| compound | symmetry | case | functional | remark | result |
|---|---|---|---|---|---|
| orthorhombic PtCuSi | Pnma, no. 62 | - | r2SCAN | - | Pt 5d partial density of states at the Fermi level per eV per Pt atom 0.17; Cu 3d partial density of states at the Fermi level per eV per Cu atom 0.12; Si 3p partial density of states at the Fermi level per eV per Si atom 0.35 |
| monoclinic V<sub>3</sub>Pd<sub>7</sub> | C2/m, no. 12 | FM ordering | LDA (VWN) | - | electronic density of states near the Fermi level (within about 0.4 eV) 1.178 states/eV per atom; spin polarization near the Fermi level 33.88 %; highest spin magnetic moment among all atomic sites 1.071 μB |
| rhombohedral Sc<sub>8</sub>ZrN<sub>6</sub> | R-3, no. 148 | - | r2SCAN | - | rigidity modulus 78 GPa; Young's modulus E 197 GPa |
| rhombohedral ScZrNi<sub>2</sub>Sn<sub>2</sub> | R3m, no. 160 | - | r2SCAN | - | mean Sc Bader volume 11.6 Å³; mean Zr Bader volume 15.1 Å³; mean Ni Bader volume 18.0 Å³; mean Sn Bader volume 26.2 Å³ |
| tetragonal CrGeSbO<sub>6</sub> | P4<sub>2</sub>nm, no. 102 | - | r2SCAN+U and HSE06 | - | static dielectric constant ε<sub>0</sub> 11.2 |
| triclinic Cs<sub>6</sub>K<sub>4</sub>Pd<sub>3</sub>Pt<sub>2</sub>C<sub>10</sub> | P1, no. 1 | temperature: 300 | r2SCAN | - | κ<sub>L</sub> along the highest-κ direction at 300 K (r2SCAN, BTE) 5.97 W m⁻¹ K⁻¹; directionally averaged lattice thermal conductivity κ<sub>l</sub> at 300 K for a monoisotopic composition (Peierls–Boltzmann equation, r2SCAN) 2.37 W m⁻¹ K⁻¹; 4-phonon to total scattering rate ratio for heat-carrying modes (phonon BTE, r2SCAN, 300 K) 20.0 %; mean free path above which phonons carry half of the heat at 300 K (Boltzmann transport, r²SCAN) 14.9 nm; lattice thermal conductivity along the a axis at 300 K from the Boltzmann transport equation with r2SCAN 3.12 W m⁻¹ K⁻¹; lattice thermal cond. κ<sub>latt</sub> ∥ b (T = 300 K, r2SCAN, Boltzmann eq.) 3.18 W m⁻¹ K⁻¹ |
| tetragonal Ta<sub>2</sub>NbAu | P4/mmm, no. 123 | - | HSE06 | without LO-TO splitting | highest phonon wavenumber at q = 0 (without LO–TO splitting) 235 cm^-1 |
| monoclinic Y<sub>4</sub>BiAs<sub>2</sub>Se | P2/m, no. 10 | neutral bismuth self-interstitial, calculated in a cell of 32 atoms | PBEsol | - | electronic density of states near the Fermi level (within about 0.4 eV) 0.282 states/eV per atom |